Simulation summary

We ran r2SCAN meta-GGA on iron platinum (FePt) [C2/m] and found that its iron electric field gradient (V_zz) is 1.73 ×10²¹ V/m².
We ran r2SCAN meta-GGA on Ba2Ca(VO)2(PO4)4 [Pc] and found that its calcium electric field gradient (V_zz) is -2.32 ×10²¹ V/m², its Ca quadrupolar asymmetry parameter η_Q is 0.94, its magnitude of the Ca quadrupole coupling constant is 2.29 MHz and its highest zero-field quadrupole resonance frequency of the Ca nuclei is 0.444 MHz.
When LiBaB3S6 [Cc] is calculated with r2SCAN meta-GGA, the lithium electric field gradient (V_zz) is 0.043 ×10²¹ V/m², the Li quadrupolar asymmetry parameter η_Q is 0.86, the magnitude of the Li quadrupole coupling constant is 0.042 MHz, the highest zero-field quadrupole resonance frequency of the Li nuclei is 0.023 MHz, the barium electric field gradient (V_zz) is -4.17 ×10²¹ V/m² and the Ba quadrupolar asymmetry parameter η_Q is 0.83.
We ran r2SCAN meta-GGA on Ca2Cu2Zn [C2/c] and found that its calcium electric field gradient (V_zz) is 1.70 ×10²¹ V/m², its Ca quadrupolar asymmetry parameter η_Q is 0.84, its magnitude of the Ca quadrupole coupling constant is 1.68 MHz, its highest zero-field quadrupole resonance frequency of the Ca nuclei is 0.332 MHz, its copper electric field gradient (V_zz) is 4.96 ×10²¹ V/m² and its Cu quadrupolar asymmetry parameter η_Q is 0.46.
When Cd(PF6)Cl [P1] is calculated with r²SCAN+rVV10, the cadmium electric field gradient (V_zz) is -14.5 ×10²¹ V/m², the Cd quadrupolar asymmetry parameter η_Q is 0.31, the phosphorus electric field gradient (V_zz) is -1.10 ×10²¹ V/m², the P quadrupolar asymmetry parameter η_Q is 0.99, the chlorine electric field gradient (V_zz) is 18.2 ×10²¹ V/m² and the Cl quadrupolar asymmetry parameter η_Q is 0.41.
We ran r2SCAN meta-GGA on CaCu12 [I4/mmm] and found that its calcium electric field gradient (V_zz) is 0.13 ×10²¹ V/m², its Ca quadrupolar asymmetry parameter η_Q is 0.00, its magnitude of the Ca quadrupole coupling constant is 0.133 MHz and its highest zero-field quadrupole resonance frequency of the Ca nuclei is 0.028 MHz.
We ran r2SCAN meta-GGA on Ag3SeF [P21/c] and found that its selenium electric field gradient (V_zz) is 9.85 ×10²¹ V/m², its Se quadrupolar asymmetry parameter η_Q is 0.92, its fluorine electric field gradient (V_zz) is -2.66 ×10²¹ V/m² and its F quadrupolar asymmetry parameter η_Q is 0.79.
We ran r2SCAN meta-GGA on NbRhPdCu [I-4m2] and found that its palladium electric field gradient (V_zz) is 3.48 ×10²¹ V/m², its Pd quadrupolar asymmetry parameter η_Q is 0.00, its magnitude of the Pd quadrupole coupling constant is 55.6 MHz, its highest zero-field quadrupole resonance frequency of the Pd nuclei is 16.7 MHz, its copper electric field gradient (V_zz) is -3.60 ×10²¹ V/m² and its Cu quadrupolar asymmetry parameter η_Q is 0.00.